First-principles data

Sc3PdAu2In3 in P-62m by r2SCAN => total DOS at the Fermi energy calculated with SOC 0.36 per eV per atom
NpAgRbSe₃ in Cmcm by r2SCAN+rVV10 => mean Rb Bader volume 27.6 Å^3, mean Ag Bader volume 20.6 Å^3, mean Np Bader volume 20.2 Å^3, mean Se Bader volume 33.6 Å^3
2H-BaNiO3 in P63/mmc, W substituting for Ni, 1 in 6 by PBEsol+SOC => net spin magnetisation per cell 1.999 μB, maximum atom-resolved spin moment 0.627 μB, magnitude of the largest atomic orbital magnetic moment 0.043 μB
ferroelectric Sn₂P₂S₆ by r2SCAN => in-plane electron mass 0.56 m0, electron density-of-states effective mass 1.6 m0, CB effective density of states at room temperature 5.2e+19 cm^-3, spacing of the two lowest CBs 0.22 eV, effective hole mass 1.3 m0, mh* (∥ layers) 1.1 m0
InCuBaF₇ in C2/c by r2SCAN => Pugh's ratio B/G 2.04, longitudinal sound velocity 4.10 km s⁻¹, shear sound velocity 2.23 km s⁻¹, average sound speed v_avg 2.49 km s⁻¹, Debye temperature 306 K, glass limit of κ_lat 0.81 W/m-K
TlLiS in P4/nmm by HSE06 => CBM effective mass 0.26 m0
MoY₂Te₃O₁₂ in Pnma by r2SCAN+rVV10 => Te 5p electron count per atom (filled states) 1.9, occupied Te 5p band centre relative to the VBM -4.21 eV, O 2p electron count per atom (filled states) 4.9, occupied O 2p band centre relative to the VBM -2.65 eV
Cd₂SrBaO₂S₂ in P3m1 by r2SCAN => energy above the ground-state hull 7 meV per atom, cohesive energy Ec 4.09 eV atom⁻¹, crystal density 4.98 g/cm³
Mn₂AgGeTe₄ in I-42m by r2SCAN+rVV10 => germanium electric field gradient (Vzz) -0.59 ×10²¹ V/m², Ge quadrupolar asymmetry parameter ηQ 0.00, size of the Ge NMR quadrupolar coupling CQ 2.78 MHz, highest-frequency Ge NQR line 0.463 MHz, tellurium electric field gradient (Vzz) 32.6 ×10²¹ V/m², Te quadrupolar asymmetry parameter ηQ 0.02
Rb2PdF6 in P63mc, at 300 K by r2SCAN => wavenumber below which vibrational modes carry 50% of the heat current 40 1/cm, wavenumber below which vibrational modes carry 90% of the heat current 71 1/cm
CsCl-type RuTi, +2.25% shear, axes [001] and [110] by HSE06 => N(E) within ~0.2 eV of EF 0.162 states/eV per atom, average Fermi velocity 8.222 10⁵ m/s, ΔE vs. the undeformed cell 2.495 meV per atom, shearing stress 2.529 GPa
Ru₄NbZr₅ in P4/mmm by r2SCAN => ε2 at 3 eV excluding the intraband (Drude) term 19, ε2 at 5 eV excluding the intraband (Drude) term 14
Na5SrGeSb5(PO4)12 in P2/m by r2SCAN => volume per atom 12.7 Å³ per atom
α-Ga4GeO8 in C2/m, Ga vacancy, site 4i at 0.46 0 0.28, in the growth that favours it most by r2SCAN with HSE06 band edges => defect formation energy at the valence band maximum (q = +3) 2.60 eV, defect formation energy at the valence band maximum (q = +2) 3.16 eV, defect formation energy at the valence band maximum (q = +1) 4.12 eV, defect formation energy at the valence band maximum (q = -2) 8.75 eV, defect formation energy at the valence band maximum (q = -3) 11.42 eV
GaCu₂Ca₅ in I4/mcm by r2SCAN (remark: metallic, and in good metals electrons carry most of the heat) => electronic thermal conductivity LσT at room temperature (Wiedemann–Franz) 13 W/m-K, Pugh's ratio B/G 2.06, longitudinal sound velocity 4.32 km s⁻¹, shear sound velocity 2.34 km s⁻¹, average sound speed v_avg 2.61 km s⁻¹, Debye temperature 258 K, glass limit of κ_lat 0.55 W/m-K
amorphous HfTiO₄/Si interface by dielectric-dependent PBE0 (remark: a learned potential made the glass; this method failed its lab check) => calculated gate dielectric bandgap 5.130 eV
Ti2CoPt2CuAl2 in P-4m2 by r2SCAN => nearest-neighbour Ti–Co distance 2.63 angstrom, nearest-neighbour Ti–Pt distance 2.63 angstrom, nearest-neighbour Co–Al distance 2.64 angstrom, nearest-neighbour Cu–Al distance 2.64 angstrom, nearest-neighbour Pt–Al distance 2.64 angstrom
Zr₃HfO₈ in I-42m, O vacancy defect, crystallographic site 8i, (x, y, z) = (0.25, 0.25, 0.1) by HSE06 (remark: further charges may be stable) => E(2+/0) - E_VBM 4.57 eV, E_CBM - E(2+/0) 1.27 eV
crystalline HfAlC₂ in contact with amorphous HfO₂, with 2 O/nm² at the interface by r2SCAN with HSE06 band edges (remark: a learned potential made the glass; doubtful) => p-type SBH 4.454 eV
Li4NpO5 in I4/m by r2SCAN+rVV10 => crystal density 5.94 g/cm³, energy relative to competing phases -45 meV per atom, cohesive energy Ec 5.21 eV atom⁻¹
InAgCs₂At₆ in Fm-3m by r2SCAN+rVV10 => ε2 at 3 eV excluding the intraband (Drude) term 2.5, ε2 at 5 eV excluding the intraband (Drude) term 3.8
BaSr₄Te₅ in I4/mmm by r2SCAN => volume per atom 39.1 Å³ per atom
Al₄InP₂As₃ in R3m by r2SCAN => frequency of the lowest Γ-point optical mode (negative values denote imaginary frequencies) 44.74 1/cm, directionally averaged lattice thermal conductivity κL at room temperature 27.43 W/m-K, phonon thermal conductivity κph in the plane normal to c at room temperature 35.93 W/m-K, κl,avg (300 K, no isotope scattering) 27.45 W/m-K
Sn₄ZrS₁₀ in C2/m, 2D sheet, layer count 2 by EV93 => surface ionization potential (IP) 6.43 eV
ZnCu₂Sc₈ in C2/m by r2SCAN => N(EF) 0.82 per eV per atom
Zn₂MnBa₂As₂O₂ in I4/mmm, ε_biax = -0.5% in the (001) plane by PBEsol => frequency of the lowest Γ-point optical mode (negative values denote imaginary frequencies) 63.85 1/cm
Cu₆Pt₃Pd in P2₁/m by r2SCAN => ρλ along the worst axis 12.3 ×10⁻¹⁶ Ω m²
Ag₃YTe₃ in R-3 by r2SCAN+rVV10 and r2SCAN => frequency of the strongest IR mode 142 1/cm, integrated molar absorption coefficient of the strongest IR band 461 km/mol, combined IR intensity of all vibrational modes 1213 km/mol, max. polar LO freq. 173 1/cm
Sr₂Ca₂SbBiO in I4mm, uniaxially strained by +2% along [001] by r2SCAN (remark: doubtful: two programs disagree under PBEsol) => mean high-frequency relative permittivity 7.808, static refractive index n(0) averaged over directions 2.794
Zr₃YF₁₅ in C2/c by r2SCAN => mean Bader charge on yttrium atoms 2.45 e, mean Bader charge on zirconium atoms 2.93 e, mean Bader charge on fluorine atoms -0.75 e
Cr₃Ge in Pm-3n by r2SCAN => a-axis length 4.539 angstrom, crystal density 8.119 g/cm³, mean NN distance 2.336 angstrom; vs lab value: a = 4.623 Å (β-W type), density = 7.68 g/cm³ (cubic, theoretical)
Ge3As2Te6 in R3m by HSE06+SOC => intrinsic σ/τ along the a axis at room temperature 24 ×10¹⁸ per Ω m s, intrinsic σ/τ along the a axis at 600 K 30 ×10¹⁸ per Ω m s, intrinsic σ/τ along the a axis at 900 K 36 ×10¹⁸ per Ω m s